First-principles data

| formula | space group | functional | result |
|---|---|---|---|
| Cd2HgS2Te | P3m1 | PET-OMat-S (machine-learned potential) | conventional cell volume 177.8 Å³; number of atoms in the cell 6 |
| Bi$_2$Co$_2$NbSc | #160 | DFT (LDA) | conventional cell volume (hexagonal axes) 326.1 Å³; number of formula units Z 3 |
| Be2SiC2 | P-4m2 | r2SCAN+rVV10 | conventional cell volume (5 atoms) 40.45 Å³ |
| ZnBeAlPN4 | Pc | DFT-r2SCAN | conventional cell volume (16 atoms) 149.9 Å³ |